First-principles data

compound & symmetry & case & functional & remark & result & measured \\
\hline
Ba2Pd3SnSb4 & P-4m2 & - & r²SCAN+rVV10 & - & energy above the convex hull 84 meV per atom; cohesive energy Ec 4.00 eV per atom; Fermi-level density of states 0.33 per eV per atom; bare linear specific-heat coefficient γb 7.9 mJ/(mol K²); crystal density 7.74 g/cm^3; E_form (SOC) -0.752 eV per atom & - \\
BaSrF2 & R-3m & - & r2SCAN & - & energy above the convex hull 79 meV per atom; cohesive energy Ec 4.50 eV per atom; Fermi-level density of states 0.21 per eV per atom; bare linear specific-heat coefficient γb 2.00 mJ/(mol K²); crystal density 3.84 g/cm^3 & - \\
Na2CuScF7 & Pnma & - & r2SCAN & - & molar heat capacity at constant volume at 50 K 44 J/(mol K); molar heat capacity at constant volume at 100 K 120 J/(mol K); molar heat capacity at constant volume at 200 K 204 J/(mol K); molar heat capacity at constant volume at 298 K 236 J/(mol K); molar heat capacity at constant volume at 600 K 264 J/(mol K); molar heat capacity at constant volume at 1000 K 271 J/(mol K) & - \\
Ni5Ga3 & - & - & r2SCAN & - & (V_compound − V_elements)/V_elements -16.5 %; formation energy relative to the pure elements -276.8 kJ/mol; formation energy relative to competing phases -3.12 kJ/mol & - \\
ScMgPd14 & P4/mmm & - & r2SCAN & - & energy above the convex hull 18 meV per atom; cohesive energy Ec 4.29 eV per atom; Fermi-level density of states 1.05 per eV per atom; bare linear specific-heat coefficient γb 39.5 mJ/(mol K²); crystal density 10.66 g/cm^3 & - \\
Ta4Pd & Fmmm & - & PBEsol+DMFT & - & Sommerfeld parameter γ 12.405 mJ/(mol K²) & - \\
amorphous Te0.38Se0.35Ge0.27 & - & - & r²SCAN+rVV10 & a learned potential made the glass & vibrational entropy (300 K) 5.30 k_B per atom; zero-point energy 23.9 meV per atom & - \\
Zr2Ru5SiB2 & P4/mbm & - & r²SCAN, harmonic, at constant volume & - & harmonic vibrational heat capacity at 298 K calculated with r2SCAN 214 J/(mol K) & - \\
Ti3TaS8 & R-3m & - & r²SCAN+rVV10 & - & energy above the convex hull 7 meV per atom; cohesive energy Ec 5.41 eV per atom; Fermi-level density of states 0.37 per eV per atom; bare linear specific-heat coefficient γb 10.6 mJ/(mol K²); crystal density 4.05 g/cm^3; E_form (SOC) -1.437 eV per atom & - \\
Fe3Ni20B6 & Fm-3m & - & r2SCAN & - & energy above the convex hull 0.0 meV per atom; cohesive energy Ec 5.21 eV per atom; Fermi-level density of states 0.52 per eV per atom; bare linear specific-heat coefficient γb 36.0 mJ/(mol K²); crystal density 8.37 g/cm^3 & - \\
ScTiO & P4/nmm & (110) surface, 4.4 Å film & PBEsol+DMFT & - & Sommerfeld parameter γ 4.686 mJ/(mol K²) & - \\
NbFe3Ga2 & P-3m1 & - & PBEsol+DMFT & - & Sommerfeld parameter γ 26.058 mJ/(mol K²) & - \\
K3LiU2S6 & C2/m & - & r²SCAN+rVV10 & - & energy above the convex hull 1 meV per atom; cohesive energy Ec 4.63 eV per atom; Fermi-level density of states 0.18 per eV per atom; bare linear specific-heat coefficient γb 4.9 mJ/(mol K²); crystal density 4.30 g/cm^3; E_form (SOC) -1.733 eV per atom & - \\
Cu3PSe4 & P-43m & - & r2SCAN & - & energy above the convex hull 35 meV per atom; cohesive energy Ec 3.32 eV per atom; Fermi-level density of states 0.25 per eV per atom; bare linear specific-heat coefficient γb 4.80 mJ/(mol K²); crystal density 5.44 g/cm^3 & - \\
amorphous Ti0.68Nb0.32O2.16 & - & - & r²SCAN+rVV10 & a learned potential made the glass & vibrational entropy (300 K) 2.14 k_B per atom; zero-point energy 73.8 meV per atom & - \\
PdAu & Pmma & - & r2SCAN & - & lowest zone-centre optic mode frequency (negative when imaginary) 45.74 cm-1; linear CTE α_avg (300 K) 13.28 ppm/K; Grüneisen parameter at 300 K 2.658; isobaric heat capacity Cp at T = 300 K 50.94 J/(mol K); S_298.15 84.72 J/(mol K) & - \\
ZrCr3 & R-3m & - & r2SCAN & - & energy above the convex hull 230 meV per atom; cohesive energy Ec 3.81 eV per atom; Fermi-level density of states 0.54 per eV per atom; bare linear specific-heat coefficient γb 5.12 mJ/(mol K²); crystal density 6.30 g/cm^3 & - \\
YTi2 & Cmcm & - & r2SCAN & - & energy above the convex hull 144 meV per atom; cohesive energy Ec 4.35 eV per atom; Fermi-level density of states 0.74 per eV per atom; bare linear specific-heat coefficient γb 5.22 mJ/(mol K²); crystal density 4.53 g/cm^3 & - \\
VCoRuSi & P4/nmm & double counting: fixed, bands: pbesol, kelvin: 600 & PBEsol+DMFT at 600 K with a fixed double counting & - & proportion of states on the magnetic ions at the poorer edge of the DMFT band gap, defined as 0 if the gap is absent or set by a broad band 0.00 %; electronic heat capacity coefficient by DMFT 24 mJ/(mol K²) & - \\
beta-MoO3 & - & - & r2SCAN & - & vib. entropy (50 K) 4.8 J/(mol K); vib. entropy (100 K) 18.4 J/(mol K); vib. entropy (200 K) 48.8 J/(mol K); vib. entropy (298 K) 74.8 J/(mol K); vib. entropy (600 K) 132.4 J/(mol K); vib. entropy (1000 K) 180.0 J/(mol K) & MoO3 (Pnma): standard entropy 18.68 cal/(mol K) (298 K) \\
KMgSb & P4/nmm & - & PET-OMAD-S (machine-learned potential) & - & S_298.15 119.52 J/(mol K) & - \\
Ta4Zn5 & I4/mmm & - & r2SCAN & - & energy above the convex hull 91 meV per atom; cohesive energy Ec 4.42 eV per atom; Fermi-level density of states 0.43 per eV per atom; bare linear specific-heat coefficient γb 9.09 mJ/(mol K²); crystal density 12.16 g/cm^3; E_form (SOC) -0.063 eV per atom & - \\
AgZnInTe3 & Cm & - & r²SCAN+rVV10 & - & molar heat capacity at constant volume at 50 K 74.4 J/(mol K); molar heat capacity at constant volume at 100 K 118.2 J/(mol K); molar heat capacity at constant volume at 200 K 140.4 J/(mol K); molar heat capacity at constant volume at 298 K 145.2 J/(mol K); molar heat capacity at constant volume at 600 K 148.8 J/(mol K); molar heat capacity at constant volume at 1000 K 149.4 J/(mol K) & - \\
Co4Ni4AsP3 & I4mm & at 10 gigapascals & PBEsol+DMFT & - & Sommerfeld parameter γ 8.80 mJ/(mol K²) & - \\
MnSb2O6 & C2/m & - & r²SCAN+U & - & energy above the convex hull 60 meV per atom; Fermi-level density of states 0.12 per eV per atom; bare linear specific-heat coefficient γb 2.52 mJ/(mol K²); crystal density 6.14 g/cm^3; E_form (SOC) -1.722 eV per atom & - \\
Y10Al4Ge11 & C2/m & - & r2SCAN & - & energy above the convex hull 10 meV per atom; cohesive energy Ec 4.75 eV per atom; Fermi-level density of states 0.44 per eV per atom; bare linear specific-heat coefficient γb 26.0 mJ/(mol K²); crystal density 5.57 g/cm^3 & - \\
Ag2Mg5Cd3Br18 & P321 & temperature: 300 & PET-OMAD, anharmonic (SCPH), at 300 K, on a structure that the potential relaxed and DFT didn't & - & V(300 K) from SCPH with an ML potential 27.78 Å3/atom; MLP-based SCPH phonon entropy Sph at 300 K 1212 J/(mol K) & - \\
BaCaPd2Zn2 & P-3m1 & - & r2SCAN & - & energy above the convex hull 21 meV per atom; cohesive energy Ec 3.12 eV per atom; Fermi-level density of states 0.37 per eV per atom; bare linear specific-heat coefficient γb 5.28 mJ/(mol K²); crystal density 6.12 g/cm^3 & - \\
Ru3Ga & Pm-3m & - & PBEsol+DMFT & - & Sommerfeld parameter γ 21.136 mJ/(mol K²) & - \\
Rb3Sc3ThTe8 & R-3m & - & r²SCAN+rVV10 & - & vib. entropy (50 K) 125 J/(mol K); vib. entropy (100 K) 298 J/(mol K); vib. entropy (200 K) 530 J/(mol K); vib. entropy (298 K) 672 J/(mol K); vib. entropy (600 K) 930 J/(mol K); vib. entropy (1000 K) 1120 J/(mol K) & - \\
Mg2Au4Al3 & Cmce & - & r2SCAN & - & energy above the convex hull 64 meV per atom; cohesive energy Ec 3.57 eV per atom; Fermi-level density of states 0.29 per eV per atom; bare linear specific-heat coefficient γb 6.12 mJ/(mol K²); crystal density 9.48 g/cm^3; E_form (SOC) -0.499 eV per atom & - \\
V3RuTe6 & R-3 & - & PBEsol+DMFT & not the ground state & Sommerfeld parameter γ 116.6 mJ/(mol K²) & - \\